Simulation summary

When TiAlTa2C4 (P2/m) is calculated with vdW-DF2, the unit cell volume is 89.22 Å³ and the number of atoms in the cell is 8.
We ran r2SCAN on ZrTiB4 (Pmmm) and found that its cell volume V is 56.76 Å³ and its number of formula units Z is 1.
When CaPd2Sn (Pmmn) is calculated with r2SCAN, the unit cell volume is 170.7 Å³ and the number of formula units Z is 2.
When Co21B6Sb2 (Fm-3m) is calculated with PBE, the cell volume is 1173 Å³ and the number of atoms in the cell is 116.
When SrAlBi2 (P4/mmm) is calculated with HISS+SOC, the unit cell volume (4 atoms) is 119.1 Å³.
We ran PBEsol on fluorite-type HgF2 and found that its conventional cell volume is 170.8 Å³, its number of formula units Z is 4 and its volume per atom is 14.24 Å³.
When In3GaN2As2 (Cm) is calculated with SevenNet-l3i5 (machine-learned potential), the volume of the conventional unit cell is 325.4 Å³ and the number of atoms in the cell is 16.
We ran MACE-MPA-0 (machine-learned potential) on Ga2PSb (P3m1) and found that its unit cell volume (4 atoms) is 102.0 Å³ and its volume per atom is 25.50 Å³.
When FeCoIn (I4mm) is calculated with LDA, the unit cell volume is 79.40 Å³ and the number of atoms in the cell is 6.
When KGdS2 (R-3m) is calculated with r2SCAN, the cell volume (hexagonal axes) is 317.6 Å³, the number of atoms in the cell is 12 and the volume per atom is 26.47 Å³.
We ran r2SCAN on Ca3Y2P4 (Cmcm) and found that its conventional cell volume (Z = 4) is 916.2 Å³.
We ran r2SCAN on CsPdF6 (R-3m) and found that its volume of the conventional unit cell (hexagonal axes) is 431.5 Å³ and its number of formula units Z is 3.
We ran r2SCAN on TaNbC2 (I41/amd) and found that its volume of the unit cell is 178.9 Å³, its number of atoms in the cell is 16 and its volume per atom is 11.18 Å³.
We ran r2SCAN on Li2SmTl4 (Pmma) and found that its unit cell volume is 333.6 Å³ and its number of atoms in the cell is 14.
We ran PBEsol on WAl2 (Cmcm) and found that its volume of the conventional unit cell is 179.1 Å³, its number of formula units Z is 4 and its volume per atom is 14.92 Å³.
We ran r2SCAN on NiIrVS4 (Imma) and found that its unit cell volume is 465.6 Å³, its number of atoms in the cell is 28 and its volume per atom is 16.63 Å³.